First-principles data

We ran Boltzmann equation in r2SCAN on SrZnO2 (space group Pnma) and found that its off-diagonal share of the lattice thermal conductivity at 300 K from r2SCAN Boltzmann transport is 6.00 %, its max-to-min anisotropy ratio of the phonon thermal conductivity at 300 K from r²SCAN BTE calculations is 1.67, its lattice contribution to the thermal conductivity along the least conducting axis at 300 K, calculated by solving the BTE with the r²SCAN functional is 3.89 W/(m·K), its r2SCAN BTE mode-averaged phonon linewidth normalized by frequency at 300 K is 2.70 %, its directionally averaged lattice thermal conductivity κL at 300 K from the r2SCAN phonon BTE is 5.21 W/(m·K) and its r²SCAN κl,avg at T = 300 K and grain size d = 20 nm is 2.69 W/(m·K).
We ran Boltzmann equation in r2SCAN on YLa₃O₆ (space group No. 148) and found that its off-diagonal share of the lattice thermal conductivity at 300 K from r2SCAN Boltzmann transport is 6.00 %, its max-to-min anisotropy ratio of the phonon thermal conductivity at 300 K from r²SCAN BTE calculations is 1.16, its lattice contribution to the thermal conductivity along the least conducting axis at 300 K, calculated by solving the BTE with the r²SCAN functional is 6.59 W/(m·K), its r2SCAN BTE mode-averaged phonon linewidth normalized by frequency at 300 K is 2.20 % and its lattice thermal conductivity (κxx + κyy + κzz)/3 at 300 K in r2SCAN is 7.3 W/(m·K).
We ran Boltzmann equation in r2SCAN on UCaBa₂O₆ (space group No. 14) and found that its off-diagonal share of the lattice thermal conductivity at 300 K from r2SCAN Boltzmann transport is 24.27 %, its max-to-min anisotropy ratio of the phonon thermal conductivity at 300 K from r²SCAN BTE calculations is 1.16, its lattice contribution to the thermal conductivity along the least conducting axis at 300 K, calculated by solving the BTE with the r²SCAN functional is 1.39 W/(m·K), its mean fractional phonon linewidth ⟨Γ/ω⟩ at T = 300 K from r²SCAN is 4.4 % and its directionally averaged lattice thermal conductivity κL at 300 K from the r2SCAN phonon BTE is 1.51 W/(m·K).
When In₂ZnCu₂S₅ (space group No. 8) is calculated with Boltzmann equation in r2SCAN, the off-diagonal share of the lattice thermal conductivity at 300 K from r2SCAN Boltzmann transport is 2.00 %, the max-to-min anisotropy ratio of the phonon thermal conductivity at 300 K from r²SCAN BTE calculations is 1.17, the lattice contribution to the thermal conductivity along the least conducting axis at 300 K, calculated by solving the BTE with the r²SCAN functional is 7.56 W/(m·K), the r2SCAN BTE mode-averaged phonon linewidth normalized by frequency at 300 K is 2.10 % and the directionally averaged lattice thermal conductivity κL at 300 K from the r2SCAN phonon BTE is 8.08 W/(m·K).
When ZnCd₂CaSe₄ (space group No. 82) is calculated with Boltzmann equation in r2SCAN+rVV10, the off-diagonal share of the lattice thermal conductivity at 300 K from r2SCAN Boltzmann transport is 6.00 %, the max-to-min anisotropy ratio of the phonon thermal conductivity at 300 K from r²SCAN BTE calculations is 1.29, the lattice contribution to the thermal conductivity along the least conducting axis at 300 K, calculated by solving the BTE with the r²SCAN functional is 1.63 W/(m·K), the r2SCAN BTE mode-averaged phonon linewidth normalized by frequency at 300 K is 2.40 % and the average κ_lat (r2SCAN+vdW, 300 K) is 1.95 W/(m·K).
When AlY₃O₆ (space group No. 36) is calculated with Boltzmann equation in r2SCAN, the off-diagonal share of the lattice thermal conductivity at 300 K from r2SCAN Boltzmann transport is 8.43 %, the lattice contribution to the thermal conductivity along the least conducting axis at 300 K, calculated by solving the BTE with the r²SCAN functional is 4.03 W/(m·K), the r2SCAN BTE mode-averaged phonon linewidth normalized by frequency at 300 K is 1.81 % and the lattice thermal conductivity (κxx + κyy + κzz)/3 at 300 K in r2SCAN is 5.32 W/(m·K).
When ZrSe₂ (zirconium diselenide) (space group No. 164) is calculated with Boltzmann equation in r2SCAN+rVV10, the off-diagonal share of the lattice thermal conductivity at 300 K from r2SCAN Boltzmann transport is 1.00 %, the max-to-min anisotropy ratio of the phonon thermal conductivity at 300 K from r²SCAN BTE calculations is 4.97, the lattice contribution to the thermal conductivity along the least conducting axis at 300 K, calculated by solving the BTE with the r²SCAN functional is 2.21 W/(m·K), the r2SCAN BTE mode-averaged phonon linewidth normalized by frequency at 300 K is 1.80 % and the average κ_lat (r2SCAN+vdW, 300 K) is 8.06 W/(m·K).
When FeCaTeO₆ (space group No. 5) is calculated with Boltzmann equation in r2SCAN, the off-diagonal share of the lattice thermal conductivity at 300 K from r2SCAN Boltzmann transport is 2.96 % and the mean fractional phonon linewidth ⟨Γ/ω⟩ at T = 300 K from r²SCAN is 1.5 %.